With r2SCAN, we obtain for Li3AlN2 in Ia-3 a vibrational entropy (50 K) of 0.6 J/(mol K), a vibrational entropy (100 K) of 6.0 J/(mol K), a vibrational entropy (200 K) of 32.4 J/(mol K), a vibrational entropy (298 K) of 65.4 J/(mol K), a vibrational entropy (600 K) of 147.6 J/(mol K) and a vibrational entropy (1000 K) of 219.0 J/(mol K).
With r²SCAN, quasi-harmonic to first order, at constant pressure, with the electrons' part, if any, we obtain for ScHf2N3 in P-3m1 a heat capacity at constant pressure at 300 K by r2SCAN of 119.4 J/(mol K).
With r2SCAN, we obtain for Ag6SF5 in C2/m an energy above hull of 17 meV/atom, a cohesive energy of 3.05 eV/atom, a states at Fermi level of 0.55 per eV per atom, an unenhanced Sommerfeld coefficient of 15.5 mJ/(mol K²) and a density of 7.13 g/cm³.
Calculations on Fe5Co6Ga in Immm with r2SCAN yield an energy above hull of 0.0 meV/atom, a cohesive energy of 4.78 eV/atom, a states at Fermi level of 0.18 per eV per atom, an unenhanced Sommerfeld coefficient of 5.0 mJ/(mol K²) and a density of 8.47 g/cm³.
Calculations on yttrium palladium borocarbide (YPd2B2C) in I4/mmm with PBEsol+DMFT yield an electronic heat capacity coefficient γ of 7.704 mJ/(mol K²).
With r2SCAN, we obtain for Mg2Rh in I4/mmm an isochoric heat capacity (50 K) of 14.1 J/(mol K), an isochoric heat capacity (100 K) of 38.1 J/(mol K), an isochoric heat capacity (200 K) of 61.2 J/(mol K), an isochoric heat capacity (298 K) of 68.1 J/(mol K), an isochoric heat capacity (600 K) of 73.2 J/(mol K) and an isochoric heat capacity (1000 K) of 74.1 J/(mol K).
With r²SCAN+U, we obtain for RbCr3O8 in C2/m an isochoric heat capacity (50 K) of 49 J/(mol K), an isochoric heat capacity (100 K) of 103 J/(mol K), an isochoric heat capacity (200 K) of 175 J/(mol K), an isochoric heat capacity (298 K) of 216 J/(mol K), an isochoric heat capacity (600 K) of 269 J/(mol K) and an isochoric heat capacity (1000 K) of 287 J/(mol K).
Calculations on La4S3 in R-3m with r²SCAN+rVV10 yield an energy above hull of 68 meV/atom, a cohesive energy of 5.78 eV/atom, a states at Fermi level of 0.46 per eV per atom, an unenhanced Sommerfeld coefficient of 7.56 mJ/(mol K²) and a density of 5.43 g/cm³.